Computed values

1. BaAg2OsBr8 in P-1: r²SCAN+rVV10 largest sphere-integrated spin magnetic moment 1.13 Bohr magnetons